Calculated properties

DFT-r2SCAN predicts that the (011̄2) face of AlF₆Sc [R3̄] has a surface ionization energy of 10.41 eV. DFT-HSE06 predicts that Ga3AlAs3Sb [R3m] (+1.2% shear strain between [0001] and [1-100]) has a calculated band gap of 0.67 eV. DFT-HSE06 predicts that O₉Sr₃TiV₂ [C2] has a calculated band gap of 1.91 eV. DFT-HSE06 predicts that FeInNa₂O₄ [P2/m] has a sizes of the largest moments within atomic spheres (Fe) of 4.09 μB and a sizes of the largest moments within atomic spheres (O) of 0.20 μB.